Computed values

BaYCuSe₃ (Cmcm), Y-on-Ba antisite defect (YBa), defect formation energy minimized over growth conditions by r²SCAN+rVV10 with HSE06 band edges (remark: further charges may be stable) => defect formation energy at mid-gap 0.75 eV
Sr₂MgCu₄Si₃ (P-4m2) by r2SCAN => occupation n_3d per Cu atom 9.7, band center ε_3d − E_F of occupied Cu states -3.43 eV, occupation n_3p per Si atom 3.7, band center ε_3p − E_F of occupied Si states -2.65 eV
EuZn₁₃ (Fm-3c) by r2SCAN => computed bandgap 0.0 eV
Hf₆N (P-31m) by PBEsol => theoretical density 13.48 g/cm3, energy relative to competing phases 19 meV/atom, density of states at the Fermi energy 0.91 per eV per atom
SrB2S4 (P21/c), interstitial Sr, in the growth that favours it most by r²SCAN with HSE06 band edges (remark: further charges may be stable) => ΔE_f(q = +2) with the Fermi energy at the VBM 1.51 eV, ΔE_f(q = +1) with the Fermi energy at the VBM 3.98 eV, ΔE_f(q = 0) with the Fermi energy at the VBM 7.20 eV
Ti₃VC₃ (Cmcm), (010) facet, top layer Ti, then Ti₂C₃ by r2SCAN => surface energy per unit area 1.9 J/m2
Im-3m Ta(110) on P-3m1 MgCl2(0001) by r²SCAN+rVV10 (remark: this method failed a lab check: work of separation) => W_sep 0.247 J/m2
BaAcMnO4 (I4mm) by r²SCAN+U => avg. Bader charge (Ba) 1.52 e, avg. Bader charge (Mn) 1.75 e, avg. Bader charge (Ac) 2.23 e, avg. Bader charge (O) -1.38 e
In₂Te₅ (diindium pentatelluride) (C2/m), neutral Te vacancy (VTe) (next to 4 Te), simulation box of 35 atoms by r²SCAN+D3(BJ) => mean radial displacement of the defect's first coordination shell (positive outward) -0.390 Å, largest host-atom relaxation distance 0.429 Å
CsKH₂S₂ (Pm) by PET-OMat-S (machine-learned potential) (remark: without LO-TO splitting) => highest-frequency Γ mode without LO–TO splitting 2599 cm-1
Fm-3m YSe(100) on P4/nmm NdSF(001) by r²SCAN+rVV10 with HSE06 band edges (remark: this method failed a lab check: a barrier's change between two metals on one substrate; 4f levels left out) => n-type Schottky barrier -0.357 eV, p-type Schottky barrier 2.41 eV
CaBi₂HfO₆ (R3), -3.6% equibiaxial strain in (0001), other strain components zero by MACE-MPA-0 (machine-learned potential) => lowest q = 0 optical phonon frequency ν_opt (minus sign if imaginary) 92.57 cm-1
Co₅Cu (Amm2) by r2SCAN => volume 11 Å³ per atom
Ba₃Ga₂ (C2/c) by r2SCAN => mean atoms-in-molecules (AIM) basin volume for Ba 33.7 Å^3, mean atoms-in-molecules (AIM) basin volume for Ga 41.8 Å^3
Cu₂HgSnSe₃S (Cm) by r2SCAN => total DOS at the Fermi energy calculated with SOC 0.003 per eV per atom
Y₃MnO₆ (Cmc2₁), absolute temperature 300 K by r²SCAN+U => phonon frequency below which 50% of the heat is carried 56 cm-1, phonon frequency below which 90% of the heat is carried 211 cm-1